Simulation summary

When CsH5I2O6F4 (P21/c) is calculated with r2SCAN meta-GGA, the volume of the unit cell (Z = 2) is 495.7 Å³.
We ran r2SCAN meta-GGA on Sc4InC2Sb (P-6m2) and found that its volume of the unit cell is 146.2 Å³ and its number of atoms in the cell is 8.
We ran r2SCAN meta-GGA on NbV7O20 (P1) and found that its volume of the unit cell (28 atoms) is 418.9 Å³.
When HgTe (F-43m) is calculated with Stillinger-Weber (force field), the volume of the unit cell is 269.6 Å³ and the number of formula units Z is 4.
We ran r2SCAN meta-GGA on Sc4Ir7Si6 (Im-3m) and found that its volume of the unit cell (34 atoms) is 516.1 Å³ and its volume per atom is 15.18 Å³.
We ran PBE+D3(BJ) on TaMoS4 (P-3m1) and found that its volume of the unit cell is 216.6 Å³ and its number of formula units Z is 2.
When TiPtNiHg (I-4m2) is calculated with r2SCAN meta-GGA, the volume of the unit cell is 121.9 Å³ and the number of atoms in the cell is 8.
We ran r2SCAN meta-GGA on V3O4 (P2/c) and found that its volume of the unit cell is 143.4 Å³ and its number of formula units Z is 2.
We ran PET-OMat-S (machine-learned potential) on Li2MnSiSe4 (I-42m) and found that its volume of the unit cell (Z = 2) is 376.4 Å³.
We ran LDA+U on CeNI (P4/nmm) and found that its volume of the unit cell is 137.8 Å³ and its number of atoms in the cell is 6.
When cubic GeTe (Fm-3m) is calculated with DFT (PBE), the volume of the unit cell is 215.8 Å³, the number of atoms in the cell is 8 and the volume per atom is 26.97 Å³.
When ordered Sc0.5In0.5N (P4/nmm) is calculated with r2SCAN meta-GGA, the volume of the unit cell (8 atoms) is 96.72 Å³.
When Si2H2BrCl (Pm) is calculated with optB86b-vdW, the volume of the unit cell is 131.5 Å³ and the number of atoms in the cell is 6.
When W (P6/mmm) is calculated with DFT (PBEsol), the volume of the unit cell (3 atoms) is 48.23 Å³.
We ran r2SCAN meta-GGA on Cs2CuF6 (I4/mmm) and found that its volume of the unit cell (Z = 2) is 355.7 Å³.
We ran PW91 on IrPdGe (P4/nmm) and found that its volume of the unit cell (6 atoms) is 97.34 Å³.
We ran r2SCAN meta-GGA on Th2Cu4GaSi3 (P-4m2) and found that its volume of the unit cell (10 atoms) is 167.7 Å³.
When Ru5Ir3B4 (R3m) is calculated with r2SCAN meta-GGA, the volume of the unit cell (hexagonal axes, 36 atoms) is 410.4 Å³ and the volume per atom is 11.40 Å³.
When GeSi2 (Imma) is calculated with Tersoff (force field), the volume of the unit cell is 250.2 Å³ and the number of formula units Z is 4.
When NiSnF6 (R-3) is calculated with r²SCAN+U, the volume of the unit cell (hexagonal axes) is 310.3 Å³, the number of atoms in the cell is 24 and the volume per atom is 12.93 Å³.
We ran DFT-LDA on Ti2N (Pmmn) and found that its volume of the unit cell is 71.58 Å³ and its number of formula units Z is 2.
When MgZnSn2Te4 (Fmm2) is calculated with PET-OMAD-S (machine-learned potential), the volume of the unit cell (32 atoms) is 1184 Å³ and the volume per atom is 37.00 Å³.
When Ca3LuSb3 (Cc) is calculated with r²SCAN+rVV10, the volume of the unit cell is 805.6 Å³ and the number of formula units Z is 4.
When NiPt (R-3m) is calculated with CHGNet 0.3.0 (machine-learned potential), the volume of the unit cell (hexagonal axes) is 80.96 Å³ and the number of atoms in the cell is 6.